Computed values

Within DFT-LDA, Ta5AgIn4 (P4/mmm) (remark: doubtful: it includes the strain energy of another functional's geometry) is found to have a formation energy from the elements of 0.23 eV/atom.